First-principles data

Q: What does r2SCAN give for Cu₄Si₃ (P2₁/m)?
A: The ΔHf is 0.00 eV per atom.

Task: estimate the r2SCAN result for AgAl₄Zn₇ (P3̄m1).
Answer: nearest-neighbour Zn–Zn distance 2.65 angstrom, Zn–Al nearest-neighbor distance 2.71 angstrom and Ag–Zn nearest-neighbor distance 2.75 angstrom

Task: estimate the r2SCAN result for AlGePt₄Sc₂ (Amm2).
Answer: density of states at the Fermi level 0.28 per eV per atom

Q: What does HSE06 give for ErLu₂N₃ (P3̄m1) (remark: 4f levels left out)?
A: The computed E_gap is 0.88 eV.

Task: estimate the r²SCAN+rVV10 result for Li₂Rb₂Se₄Ti (P4₂/mcm).
Answer: E(VB) − E(VB−1) 0.38 eV

Q: What does r2SCAN give for Cs2Zn3ScF12 (R-3m)?
A: The Vzz(Cs) is -0.33 ×10²¹ V/m², the η of the EFG at Cs is 0.00, the size of the Cs NMR quadrupolar coupling CQ is 0.028 MHz, the highest Cs NQR frequency is 0.006 MHz, the Vzz(Zn) is -3.64 ×10²¹ V/m² and the η of the EFG at Zn is 0.18.

Task: estimate the r2SCAN result for Cd₂OTe (I4̄2d).
Answer: cell parameter a 5.797 angstrom, cell length c 11.33 angstrom, density 6.430 g/cc, mean distance to the closest neighbouring atom 2.374 angstrom, distance from oxygen to the closest atom in its first coordination shell 2.218 angstrom and longest O bond length in the first coordination shell 2.218 angstrom

Q: What does r2SCAN give for Ca₂Ga₄Ir₃Pd (P4̄m2)?
A: The ΔHf is -0.71 eV per atom.